Q: What does LDA give for CuZn2O3 (P3m1)?
A: The volume of the unit cell (6 atoms) is 67.13 Å³.

Task: estimate the MACE-MPA-0 (machine-learned potential) result for BaCuGe2 (R-3m, rhombohedral).
Answer: volume of the unit cell (hexagonal axes, Z = 3) 283.2 Å³

Task: estimate the r²SCAN result for Au5Al6O12 (P2/m).
Answer: volume of the unit cell (23 atoms) 259.0 Å³

Q: What does r2SCAN+D3(BJ) give for Sc5Ag4Li (P4/mmm)?
A: The volume of the unit cell (10 atoms) is 196.5 Å³.